Calculated properties

r2SCAN+rVV10 run on Th₄SiPTe₂ in P2/m finished: R(450 nm) = 30 %, R(550 nm) = 28 %, R(633 nm) = 28 %, R(650 nm) = 30 %
r2SCAN+rVV10 run on La3YSb2 in Immm finished: R(450 nm) = 38 %, R(550 nm) = 38 %, R(633 nm) = 40 %, R(650 nm) = 41 %
r2SCAN run on Mg₆IrPd₂ in P3̄m1 finished: R(450 nm) = 59 %, R(550 nm) = 65 %, R(633 nm) = 65 %, R(650 nm) = 65 %
r2SCAN run on SrLa₂Ag₂ in Cmcm finished: R(450 nm) = 46 %, R(550 nm) = 53 %, R(633 nm) = 62 %, R(650 nm) = 62 %
r2SCAN run on ZrPd₈Zn₂ in C2/m finished: R(450 nm) = 57 %, R(550 nm) = 58 %, R(633 nm) = 59 %, R(650 nm) = 59 %
r2SCAN run on Ti₆Ru₅Ir in Immm finished: R(450 nm) = 63 %, R(550 nm) = 57 %, R(633 nm) = 59 %, R(650 nm) = 58 %
r2SCAN+rVV10 run on SrAgAs in I4₁md finished: R(450 nm) = 44 %, R(550 nm) = 47 %, R(633 nm) = 43 %, R(650 nm) = 42 %
r2SCAN run on ZrIn₂ in I4₁/amd finished: R(450 nm) = 55 %, R(550 nm) = 55 %, R(633 nm) = 55 %, R(650 nm) = 55 %